Simulation summary

## Ba2TiRuO6 in #25
MACE-MPA-0 (machine-learned potential) results
unit-cell volume: 133.8 Å³
number of atoms in the cell: 10

## FeCo2Pt in #10
SevenNet-l3i5 (machine-learned potential) results
unit cell volume (Z = 1): 50.49 Å³
volume per atom: 12.62 Å³